{"compound": "cubic Sr7CaTi8O24", "space_group": "Pm-3m, #221", "method": "PET-OMat-S (machine-learned potential)", "unit cell volume (40 atoms) [Å³]": 487.8}
{"compound": "SnAs", "space_group": "P63/mmc", "method": "DFT (r2SCAN)", "unit cell volume (4 atoms) [Å³]": 96.76}
{"compound": "monoclinic CsKIn2O2", "space_group": "Cm, #8", "method": "hybrid DFT (HSE06)", "unit cell volume (12 atoms) [Å³]": 314.5}
{"compound": "hexagonal Ti3N", "space_group": "P6322, #182", "method": "hybrid DFT (HSE06)", "unit cell volume [Å³]": 108.5, "number of formula units Z": 2, "volume per atom [Å³]": 13.56}
{"compound": "tetragonal Au2GaAl3", "space_group": "I-42d, #122", "method": "DFT (r2SCAN)", "unit cell volume [Å³]": 436.1, "number of formula units Z": 4}
{"compound": "rhombohedral Sr3ScTiO6", "space_group": "R-3c, #167", "method": "DFT (r2SCAN)", "unit cell volume (hexagonal axes, 66 atoms) [Å³]": 909.5}
{"compound": "trigonal Co2NiPt3", "space_group": "P3m1, #156", "method": "EAM (force field)", "unit cell volume (Z = 1) [Å³]": 77.24}
{"compound": "rhombohedral TiWC2", "space_group": "R-3m, #166", "method": "DFT (r2SCAN)", "unit cell volume (hexagonal axes) [Å³]": 122.3, "number of formula units Z": 3, "volume per atom [Å³]": 10.19}
{"compound": "BaSrSn2Br12", "space_group": "R-3m", "method": "SevenNet-0 (machine-learned potential)", "remark": "doubtful: it relaxed to a cell whose proportions differ from the given one's by over 8%", "unit cell volume (hexagonal axes) [Å³]": 2339, "number of formula units Z": 3}
{"compound": "orthorhombic Li2CuTaSe4", "space_group": "Pma2, #28", "method": "hybrid DFT (HSE06)", "unit cell volume (Z = 2) [Å³]": 451.7}
{"compound": "tetragonal In5P4Sb", "space_group": "I-4m2, #119", "method": "PET-OMAD-S (machine-learned potential)", "unit cell volume [Å³]": 541.1, "number of formula units Z": 2, "volume per atom [Å³]": 27.06}
{"compound": "Zr4Nb4Ni", "space_group": "Cmcm", "method": "DFT (r2SCAN)", "unit cell volume (36 atoms) [Å³]": 691.2}
{"compound": "monoclinic MgSnAt4", "space_group": "C2/m, #12", "method": "PET-MAD-S 1.6+D3(BJ) (machine-learned potential)", "unit cell volume (Z = 2) [Å³]": 489.2}
{"compound": "TaAlCo4", "space_group": "F-43m", "method": "DFT (PBE)", "unit cell volume (Z = 4) [Å³]": 291.4}
{"compound": "monoclinic Ta2Mo3", "space_group": "C2/m, #12", "method": "SCAN", "unit cell volume [Å³]": 162.7, "number of atoms in the cell": 10, "volume per atom [Å³]": 16.27}
{"compound": "monoclinic Ga2Al4O9", "space_group": "C2/m, #12", "method": "DFT (r2SCAN)", "unit cell volume (60 atoms) [Å³]": 580.8}
{"compound": "α-cristobalite silica", "method": "Tersoff (force field)", "unit cell volume [Å³]": 183.7, "number of formula units Z": 4}
{"compound": "hcp tantalum", "space_group": "P63/mmc, #194", "method": "EAM (force field)", "remark": "doubtful: it relaxed to a cell whose proportions differ from the given one's by over 8%", "unit cell volume [Å³]": 35.49, "number of atoms in the cell": 2}
{"compound": "tetragonal TiRu2Ge", "space_group": "P4/mmm, #123", "method": "DFT (PBEsol)", "unit cell volume [Å³]": 54.48, "number of atoms in the cell": 4}
{"compound": "rock-salt GeS", "space_group": "Fm-3m", "method": "DFT (PBEsol)", "unit cell volume (8 atoms) [Å³]": 151.9}
{"compound": "AlBN2", "space_group": "P-6m2", "method": "r²SCAN+rVV10", "unit cell volume [Å³]": 49.05, "number of atoms in the cell": 4}
{"compound": "hexagonal WMoS4", "space_group": "P-6, #174", "method": "r²SCAN+rVV10", "unit cell volume [Å³]": 791.7, "number of atoms in the cell": 42}
{"compound": "Y3NbO7", "space_group": "C2221", "method": "MACE-MPA-0+D3(BJ) (machine-learned potential)", "unit cell volume (44 atoms) [Å³]": 593.7, "volume per atom [Å³]": 13.49}
{"compound": "MnFe4Pt3Co4", "space_group": "Pmmm", "method": "DFT (r2SCAN)", "unit cell volume (Z = 1) [Å³]": 154.4}
{"compound": "CaLaCd2", "space_group": "Fm-3m", "method": "SevenNet-0 (machine-learned potential)", "unit cell volume [Å³]": 473.0, "number of formula units Z": 4, "volume per atom [Å³]": 29.56}
{"compound": "rhombohedral Cs4Nb20S41", "space_group": "R3m, #160", "method": "r²SCAN+rVV10", "unit cell volume (hexagonal axes) [Å³]": 4861, "number of atoms in the cell": 195, "volume per atom [Å³]": 24.93}
{"compound": "monoclinic Zr2RhGe", "space_group": "P21/m, #11", "method": "hybrid DFT (HSE06)", "unit cell volume (8 atoms) [Å³]": 149.4}
{"compound": "rhombohedral ScAuTe2", "space_group": "R-3m, #166", "method": "HISS", "unit cell volume (hexagonal axes, Z = 3) [Å³]": 317.2}
{"compound": "tetragonal Na2Au", "space_group": "I4/mcm, #140", "method": "DFT (PBEsol)", "unit cell volume [Å³]": 295.0, "number of atoms in the cell": 12, "volume per atom [Å³]": 24.58}
{"compound": "triclinic Au4C6Se3S3", "space_group": "P1, #1", "method": "DFT (PBEsol)", "unit cell volume [Å³]": 291.3, "number of formula units Z": 1, "volume per atom [Å³]": 18.20}
{"compound": "InTe", "space_group": "Pm-3m", "method": "PET-OMat-S (machine-learned potential)", "unit cell volume [Å³]": 57.84, "number of atoms in the cell": 2}
{"compound": "NaCrF3 perovskite", "space_group": "P-1, #2", "method": "r²SCAN+rVV10", "unit cell volume (20 atoms) [Å³]": 249.2}